DyKO12P4 (space group C2/c); r2SCAN; mean Bader basin volume V_Bader of K: 20.6 Å3; mean Bader basin volume V_Bader of Dy: 12.9 Å3; mean Bader basin volume V_Bader of P: 2.8 Å3; mean Bader basin volume V_Bader of O: 15.7 Å3
InIrSr4 (space group C2/c); r2SCAN; mean Bader basin volume V_Bader of Sr: 25.3 Å3; mean Bader basin volume V_Bader of Ir: 38.1 Å3; mean Bader basin volume V_Bader of In: 71.7 Å3
AsBaSe3 (space group P21/c); r2SCAN+rVV10; mean Bader basin volume V_Bader of Ba: 27.6 Å3; mean Bader basin volume V_Bader of As: 18.1 Å3; mean Bader basin volume V_Bader of Se: 34.9 Å3
Bi2BrErO4 (space group P4/mmm); r2SCAN; mean Bader basin volume V_Bader of Er: 12.3 Å3; mean Bader basin volume V_Bader of Bi: 20.1 Å3; mean Bader basin volume V_Bader of O: 13.1 Å3; mean Bader basin volume V_Bader of Br: 32.6 Å3
CuIn (space group P6/mmm); r2SCAN; mean Bader basin volume V_Bader of Cu: 14.4 Å3; mean Bader basin volume V_Bader of In: 22.3 Å3
InGaWO6 (space group P-31c); r2SCAN; mean Bader basin volume V_Bader of In: 11.8 Å3; mean Bader basin volume V_Bader of Ga: 6.8 Å3; mean Bader basin volume V_Bader of W: 8.5 Å3; mean Bader basin volume V_Bader of O: 12.5 Å3
fergusonite-type neodymium orthotantalate; r2SCAN; mean Bader basin volume V_Bader of Nd: 15.7 Å3; mean Bader basin volume V_Bader of Ta: 9.7 Å3; mean Bader basin volume V_Bader of O: 13.6 Å3
Co8Mg3Y (space group R3m); r2SCAN; mean Bader basin volume V_Bader of Y: 14.2 Å3; mean Bader basin volume V_Bader of Mg: 5.8 Å3; mean Bader basin volume V_Bader of Co: 16.9 Å3